Calculated properties

compound & symmetry & case & theory & remark & result \\
\hline
FePt2Cu & R-3m & - & DFT (r2SCAN) & - & N(EF) 0.56 per eV per atom \\
Ba3Cu3Si2 & R-3m & - & DFT (r2SCAN) & - & unscreened Drude plasma energy 3.14 eV; minimum unscreened ħω_p over polarizations 3.00 eV; lowest plasmon frequency 10.74 eV; solar absorptance αs (opaque) 55 %; visible transmittance T_vis at a film thickness of 10 nm 34 %; width of the energy range where the principal components of Re ε differ in sign 0.00 eV \\
C2H6MnO6S & Fddd & - & r2SCAN+U+rVV10 & - & calculated bandgap 5.19 eV \\
La3RhIn3Si2 & P-62m, No. 189 & - & DFT (r2SCAN) & - & imaginary part of the interband dielectric function at 3 eV 20; imaginary part of the interband dielectric function at 5 eV 7.0 \\
YHfN2 & Fd-3m & - & DFT (r2SCAN) & - & polarization contrast in reflectance at 633 nm 0 points; average interband ε2 from 800 to 2500 nm 5.5; average 700–1350 nm optical absorption per particle volume for a small spherical nanoparticle in water 2.6 μm² per μm³; average 400–700 nm optical absorption per particle volume for a small spherical nanoparticle in water 46.5 μm² per μm³ \\
LiCu3AlSbO6 & P6322 & - & DFT (r2SCAN) & - & net magnetization 0.00 μB/atom \\
Cd5Zn2S6Se & R3m & -3% uniaxial strain along [0001] & DFT (r2SCAN) & - & a 4.119 Å; lattice constant c 68.34 Å; mass density 4.782 g cm⁻³; average nearest-neighbour interatomic distance 2.451 Å; shortest Zn–X distance (X in the first shell) 2.305 Å; maximum first-shell bond length around zinc 2.484 Å \\
SrSi on a 3C-SiC(001) substrate & - & - & r2SCAN with HSE06 band edges & this method failed its lab check & electron injection barrier 0.37 eV; hole injection barrier 1.85 eV \\
Mn2Sn3O8 & C2/m, No. 12 & (110) surface plane, film thickness 10.5 Å & DFT (r2SCAN) & - & conduction band minimum below the vacuum level 5.01 eV \\
beta-ZrNI & - & - & HSE06 with spin–orbit coupling & - & undoped electrical conductivity over relaxation time at 600 K 0.00025 ×10¹⁸ per Ω m s; undoped electrical conductivity over relaxation time at 900 K 0.013 ×10¹⁸ per Ω m s \\
TlF3 & Pnma, No. 62 & mobile electrons & HSE06 with spin–orbit coupling & - & Seebeck coefficient at 900 K and a carrier concentration of 1e+18 cm⁻³ -495 μV/K; Seebeck coefficient at 900 K and a carrier concentration of 1e+19 cm⁻³ -300 μV/K; Seebeck coefficient at 900 K and a carrier concentration of 1e+20 cm⁻³ -126 μV/K \\
NaInSe2 & R-3m & - & hybrid DFT (HSE06) & - & calculated bandgap 1.84 eV \\
CaMg14Bi & Amm2, No. 38 & - & DFT (r2SCAN) & - & distance between nearest magnesium atoms 3.11 Å; shortest Ca–Bi distance 3.18 Å \\
In2Te5(I) & - & - & r2SCAN+rVV10 & - & upper limit of the phonon spectrum 205 cm⁻¹; mean vibrational frequency 99 cm⁻¹; Debye temperature from the first moment of the phonon density of states 189 K; maximum phonon gap width Δω_max 20 cm⁻¹; vibrational energy at 0 K 18.3 meV atom⁻¹; isochoric specific heat capacity (298 K) 0.197 J/(g K) \\
C14H14N2O3 & P-1, No. 2 & - & r2SCAN+rVV10 & - & conduction-band effective mass 3.90 m_0 \\
KTa(PO4)2 & P-3 & - & r2SCAN shifted to the HSE06 gap & - & refractive index for 589 nm light polarised normal to the c axis 1.70; refractive index along the c axis at 589 nm 1.72 \\